Calculated properties

DFT (r2SCAN) gives the (As_{Si} + Hf_{Si}) complex in alpha-quartz silica a metastable transition level above valence band (+1/0) of 3.31 eV.